Task: estimate the DFT-r2SCAN result for CrLaSe3 (Pnma, no. 62) (T = 600 K).
Answer: intragrain lattice thermal conductivity along a for a grain size of 100 nm 1.1 W m⁻¹ K⁻¹, κL ∥ b (within one 100 nm grain) 2.0 W m⁻¹ K⁻¹ and single-grain lattice thermal conductivity κl (c axis, 100 nm grain) 1.0 W m⁻¹ K⁻¹

Task: estimate the r2SCAN+U result for UCr2O6 (P-31m, no. 162) (T = 300 K).
Answer: intragrain lattice thermal conductivity along a for a grain size of 100 nm 13 W m⁻¹ K⁻¹, κL ∥ b (within one 100 nm grain) 13 W m⁻¹ K⁻¹ and single-grain lattice thermal conductivity κl (c axis, 100 nm grain) 13 W m⁻¹ K⁻¹

Task: estimate the r2SCAN+U result for Ni2Sr3O5 (Immm, no. 71) (T = 600 K).
Answer: intragrain lattice thermal conductivity along a for a grain size of 100 nm 2.3 W m⁻¹ K⁻¹, κL ∥ b (within one 100 nm grain) 3.6 W m⁻¹ K⁻¹ and single-grain lattice thermal conductivity κl (c axis, 100 nm grain) 2.0 W m⁻¹ K⁻¹

Q: What does r2SCAN+rVV10 give for NbOF3 (Aem2, no. 39) (T = 300 K)?
A: The intragrain lattice thermal conductivity along a for a grain size of 100 nm is 4.0 W m⁻¹ K⁻¹, the κL ∥ b (within one 100 nm grain) is 1.3 W m⁻¹ K⁻¹ and the single-grain lattice thermal conductivity κl (c axis, 100 nm grain) is 5.6 W m⁻¹ K⁻¹.

Task: estimate the DFT-r2SCAN result for MgVO5As (P2_12_12_1, no. 19) (T = 300 K).
Answer: intragrain lattice thermal conductivity along a for a grain size of 100 nm 1.3 W m⁻¹ K⁻¹, κL ∥ b (within one 100 nm grain) 1.3 W m⁻¹ K⁻¹ and single-grain lattice thermal conductivity κl (c axis, 100 nm grain) 1.8 W m⁻¹ K⁻¹

Task: estimate the r2SCAN+U result for ZnNiO2 (R-3m) (at 300 K).
Answer: intragrain lattice thermal conductivity along a for a grain size of 100 nm 8.2 W m⁻¹ K⁻¹, κL ∥ b (within one 100 nm grain) 8.2 W m⁻¹ K⁻¹ and single-grain lattice thermal conductivity κl (c axis, 100 nm grain) 7.4 W m⁻¹ K⁻¹

Q: What does r2SCAN+U give for Fe4YLa3O12 (Pm, no. 6) (T = 600 K)?
A: The intragrain lattice thermal conductivity along a for a grain size of 100 nm is 2.1 W m⁻¹ K⁻¹, the κL ∥ b (within one 100 nm grain) is 2.1 W m⁻¹ K⁻¹ and the single-grain lattice thermal conductivity κl (c axis, 100 nm grain) is 1.9 W m⁻¹ K⁻¹.

Q: What does DFT-r2SCAN give for BaBe2(BO3)2 (Fddd) (at 600 K)?
A: The intragrain lattice thermal conductivity along a for a grain size of 100 nm is 1.9 W m⁻¹ K⁻¹, the κL ∥ b (within one 100 nm grain) is 1.9 W m⁻¹ K⁻¹ and the single-grain lattice thermal conductivity κl (c axis, 100 nm grain) is 3.7 W m⁻¹ K⁻¹.

Task: estimate the r2SCAN+rVV10 result for BaAu2GeS4 (I222) (at 600 K).
Answer: intragrain lattice thermal conductivity along a for a grain size of 100 nm 1.0 W m⁻¹ K⁻¹, κL ∥ b (within one 100 nm grain) 0.33 W m⁻¹ K⁻¹ and single-grain lattice thermal conductivity κl (c axis, 100 nm grain) 0.53 W m⁻¹ K⁻¹

Q: What does DFT-r2SCAN give for BaLi2SiS4 (I-42m, no. 121) (T = 300 K)?
A: The intragrain lattice thermal conductivity along a for a grain size of 100 nm is 2.2 W m⁻¹ K⁻¹, the κL ∥ b (within one 100 nm grain) is 2.2 W m⁻¹ K⁻¹ and the single-grain lattice thermal conductivity κl (c axis, 100 nm grain) is 1.9 W m⁻¹ K⁻¹.

Q: What does r2SCAN+rVV10 give for Ga2Te5 (Cmc2_1, no. 36) (T = 600 K)?
A: The intragrain lattice thermal conductivity along a for a grain size of 100 nm is 2.3 W m⁻¹ K⁻¹, the κL ∥ b (within one 100 nm grain) is 0.54 W m⁻¹ K⁻¹ and the single-grain lattice thermal conductivity κl (c axis, 100 nm grain) is 0.27 W m⁻¹ K⁻¹.